Simulation summary

TiHf2S6 (C2/m, monoclinic) / r²SCAN+SOC (remark: The undoped crystal's own electrons and holes change the coefficient by 10 μV/K or more up to 10¹⁸ per cm³ at 600 K and up to 10¹⁹ at 900 K, and the second set's often at heavier doping and lower temperature too. Those values hang on the gap, and on giving electrons and holes the same relaxation time. r2SCAN usually makes a gap too narrow. HSE06 gives these bands a gap of 1.28 eV) / intrinsic conductivity per unit relaxation time (σ/τ) along the best-conducting principal axis at T = 600 K 0.025 ×10¹⁸ per Ω m s / intrinsic conductivity per unit relaxation time (σ/τ) along the best-conducting principal axis at T = 900 K 0.41 ×10¹⁸ per Ω m s / intrinsic conductivity per relaxation time σ/τ at 600 K along the second most conductive axis 0.022 ×10¹⁸ per Ω m s / intrinsic conductivity per relaxation time σ/τ at 900 K along the second most conductive axis 0.32 ×10¹⁸ per Ω m s / σ/τ (no doping, third principal direction, T = 600 K) 0.0079 ×10¹⁸ per Ω m s / σ/τ (no doping, third principal direction, T = 900 K) 0.17 ×10¹⁸ per Ω m s
Sc2Se2S (C2/m) / HSE06+SOC / intrinsic conductivity per unit relaxation time (σ/τ) along the best-conducting principal axis at T = 900 K 0.0014 ×10¹⁸ per Ω m s / intrinsic conductivity per relaxation time σ/τ at 900 K along the second most conductive axis 0.0014 ×10¹⁸ per Ω m s / σ/τ (no doping, third principal direction, T = 900 K) 0.0012 ×10¹⁸ per Ω m s
AgBiTe2 (R-3m) / r²SCAN+SOC (remark: The undoped crystal's own electrons and holes change the coefficient by 10 μV/K or more up to 10²⁰ per cm³ at 300 K, up to 10²⁰ at 600 K and up to 10²¹ at 900 K, and the second set's often at heavier doping and lower temperature too. Those values hang on the overlap, and on giving electrons and holes the same relaxation time. r2SCAN can close a real gap. HSE06 gives these bands a gap of 0.15 eV) / intrinsic σ/τ along the a axis at room temperature 7.8 ×10¹⁸ per Ω m s / intrinsic σ/τ along the a axis at 600 K 21 ×10¹⁸ per Ω m s / intrinsic σ/τ along the a axis at 900 K 39 ×10¹⁸ per Ω m s / relaxation-time-normalized electrical conductivity of the undoped crystal parallel to the c axis at room temperature 8.7 ×10¹⁸ per Ω m s / relaxation-time-normalized electrical conductivity of the undoped crystal parallel to the c axis at 600 K 23 ×10¹⁸ per Ω m s / relaxation-time-normalized electrical conductivity of the undoped crystal parallel to the c axis at 900 K 42 ×10¹⁸ per Ω m s
Sc2Pt3Si2 (Pbam) / HSE06+SOC / relaxation-time-normalized electrical conductivity of the undoped crystal parallel to the c axis at room temperature 83 ×10¹⁸ per Ω m s / relaxation-time-normalized electrical conductivity of the undoped crystal parallel to the c axis at 600 K 86 ×10¹⁸ per Ω m s / relaxation-time-normalized electrical conductivity of the undoped crystal parallel to the c axis at 900 K 91 ×10¹⁸ per Ω m s
hexagonal rubidium antimonide (P6_3/mmc, hexagonal) / r²SCAN+SOC (remark: The undoped crystal's own electrons and holes change the coefficient by 10 μV/K or more up to 10¹⁹ per cm³ at 600 K and up to 10²⁰ at 900 K, and the second set's often at heavier doping and lower temperature too. Those values, of which some even have their sign reversed, hang on the gap, and on giving electrons and holes the same relaxation time. r2SCAN usually makes a gap too narrow. HSE06 gives these bands a gap of 0.59 eV) / intrinsic conductivity normalised by the relaxation time τ at room temperature 0.0010 ×10¹⁸ per Ω m s / intrinsic conductivity normalised by the relaxation time τ at 600 K 0.19 ×10¹⁸ per Ω m s / intrinsic conductivity normalised by the relaxation time τ at 900 K 1.2 ×10¹⁸ per Ω m s
Ba3Te2Se (P-3m1) / r²SCAN+SOC / intrinsic σ/τ along the a axis at 900 K 0.00017 ×10¹⁸ per Ω m s / relaxation-time-normalized electrical conductivity of the undoped crystal parallel to the c axis at 900 K 0.00015 ×10¹⁸ per Ω m s
orthorhombic Sr2Si (Pnma) / r²SCAN+SOC (remark: The undoped crystal's own electrons and holes change the coefficient by 10 μV/K or more up to 10¹⁸ per cm³ at 600 K and up to 10¹⁹ at 900 K, and the second set's often at heavier doping and lower temperature too. Those values, of which some even have their sign reversed, hang on the gap, and on giving electrons and holes the same relaxation time. r2SCAN usually makes a gap too narrow) / intrinsic σ/τ along the a axis at 600 K 0.0091 ×10¹⁸ per Ω m s / intrinsic σ/τ along the a axis at 900 K 0.13 ×10¹⁸ per Ω m s / σbb/τ at zero doping and T = 600 K 0.027 ×10¹⁸ per Ω m s / σbb/τ at zero doping and T = 900 K 0.36 ×10¹⁸ per Ω m s / relaxation-time-normalized electrical conductivity of the undoped crystal parallel to the c axis at 600 K 0.0066 ×10¹⁸ per Ω m s / relaxation-time-normalized electrical conductivity of the undoped crystal parallel to the c axis at 900 K 0.11 ×10¹⁸ per Ω m s
pyrite platinum pernitride / r²SCAN+SOC / intrinsic conductivity normalised by the relaxation time τ at 900 K 0.0013 ×10¹⁸ per Ω m s
AgNbO7Se2 (Cmcm, orthorhombic) / r²SCAN+SOC (remark: The holes are so heavy that they may hop rather than move in bands, which the calculation assumes) / intrinsic σ/τ along the a axis at 900 K 4.3e-05 ×10¹⁸ per Ω m s / σbb/τ at zero doping and T = 900 K 0.00010 ×10¹⁸ per Ω m s / relaxation-time-normalized electrical conductivity of the undoped crystal parallel to the c axis at 900 K 0.00089 ×10¹⁸ per Ω m s
In2BiS4 (Imma, orthorhombic) / r²SCAN+SOC (remark: The undoped crystal's own electrons and holes change the coefficient by 10 μV/K or more up to 10²¹ per cm³ at 300 K, up to 10²¹ at 600 K and up to 10²¹ at 900 K, and the second set's often at heavier doping and lower temperature too. Those values, of which some even have their sign reversed, hang on the overlap, and on giving electrons and holes the same relaxation time. r2SCAN can close a real gap. HSE06 gives these bands no gap) / intrinsic conductivity normalised by the relaxation time τ at room temperature 180 ×10¹⁸ per Ω m s / intrinsic conductivity normalised by the relaxation time τ at 600 K 180 ×10¹⁸ per Ω m s / intrinsic conductivity normalised by the relaxation time τ at 900 K 180 ×10¹⁸ per Ω m s
tin(II) telluride (Pnma, orthorhombic) / r²SCAN+SOC (remark: The undoped crystal's own electrons and holes change the coefficient by 10 μV/K or more up to 10¹⁸ per cm³ at 300 K, up to 10¹⁹ at 600 K and up to 10²⁰ at 900 K, and the second set's often at heavier doping and lower temperature too. Those values, of which some even have their sign reversed, hang on the gap, and on giving electrons and holes the same relaxation time. r2SCAN usually makes a gap too narrow. HSE06 gives these bands a gap of 0.37 eV) / intrinsic conductivity normalised by the relaxation time τ at 600 K 0.83 ×10¹⁸ per Ω m s / intrinsic conductivity normalised by the relaxation time τ at 900 K 2.9 ×10¹⁸ per Ω m s
ordered In0.75Ga0.25N (Cm, monoclinic) / HSE06+SOC / intrinsic conductivity per unit relaxation time (σ/τ) along the best-conducting principal axis at T = 600 K 0.00027 ×10¹⁸ per Ω m s / intrinsic conductivity per unit relaxation time (σ/τ) along the best-conducting principal axis at T = 900 K 0.014 ×10¹⁸ per Ω m s / intrinsic conductivity per relaxation time σ/τ at 600 K along the second most conductive axis 0.00027 ×10¹⁸ per Ω m s / intrinsic conductivity per relaxation time σ/τ at 900 K along the second most conductive axis 0.014 ×10¹⁸ per Ω m s / σ/τ (no doping, third principal direction, T = 600 K) 0.00026 ×10¹⁸ per Ω m s / σ/τ (no doping, third principal direction, T = 900 K) 0.013 ×10¹⁸ per Ω m s
Mo3CsSe3 (P6_3/m, hexagonal) / HSE06+SOC / intrinsic conductivity normalised by the relaxation time τ at room temperature 58 ×10¹⁸ per Ω m s / intrinsic conductivity normalised by the relaxation time τ at 600 K 70 ×10¹⁸ per Ω m s / intrinsic conductivity normalised by the relaxation time τ at 900 K 72 ×10¹⁸ per Ω m s
Li6Nb2O7 (P-1) / HSE06+SOC / intrinsic conductivity per unit relaxation time (σ/τ) along the best-conducting principal axis at T = 900 K 0.0089 ×10¹⁸ per Ω m s / intrinsic conductivity per relaxation time σ/τ at 900 K along the second most conductive axis 0.0028 ×10¹⁸ per Ω m s / σ/τ (no doping, third principal direction, T = 900 K) 0.0019 ×10¹⁸ per Ω m s
Mg2BaLi2Si2 (R-3m, rhombohedral) / HSE06+SOC / intrinsic conductivity normalised by the relaxation time τ at room temperature 2.1 ×10¹⁸ per Ω m s / intrinsic conductivity normalised by the relaxation time τ at 600 K 6.2 ×10¹⁸ per Ω m s / intrinsic conductivity normalised by the relaxation time τ at 900 K 11 ×10¹⁸ per Ω m s
GaZn2CuTe4 (I-42m, tetragonal) / r²SCAN+SOC (remark: The undoped crystal's own electrons and holes change the coefficient by 10 μV/K or more up to 10¹⁸ per cm³ at 900 K, and the second set's often at heavier doping and lower temperature too. Those values hang on the gap, and on giving electrons and holes the same relaxation time. r2SCAN usually makes a gap too narrow. HSE06 gives these bands a gap of 1.54 eV) / intrinsic σ/τ along the a axis at 600 K 0.00031 ×10¹⁸ per Ω m s / intrinsic σ/τ along the a axis at 900 K 0.015 ×10¹⁸ per Ω m s / relaxation-time-normalized electrical conductivity of the undoped crystal parallel to the c axis at 600 K 0.00027 ×10¹⁸ per Ω m s / relaxation-time-normalized electrical conductivity of the undoped crystal parallel to the c axis at 900 K 0.012 ×10¹⁸ per Ω m s